Simulation summary

| Formula | Space group | System | Method | Result |
|---|---|---|---|---|
| Cr2FeGaN | P4/mmm | - | LDA | lowest optical phonon at the zone centre (negative if imaginary) 68.57 cm⁻¹ |
| SnPb3S8 | R-3 | - | PBEsol | elastic Debye temperature 137.8 K |
| AlGaAs2(100) [zincblende (110)]/MgO(100) interface | - | - | r2SCAN+rVV10 with HSE06 band edges | valence offset (film less substrate) 3.20 eV; conduction offset (film less substrate) -1.74 eV |
| BaPd2GaSn | P4/nmm | - | r2SCAN | width of hyperbolic range 0.00 eV; mean interband ε2 from 800 to 2500 nm 39 |
| Cd3Hg2Se4Te | Imm2 | - | r2SCAN | elastic Debye temperature 160.1 K |
| Ti5Ru3 | P4/mmm | +2.4% biaxial strain in the (100) plane, other dimensions held | PBEsol | calculated band gap 0.00 eV |
| Pd6AgAu2 | C2/m | - | r2SCAN | interband ε2 (3 eV) 10; interband ε2 (5 eV) 5.0 |
| V2AuC | R-3m | - | r2SCAN | volume 12.4 Å³/atom |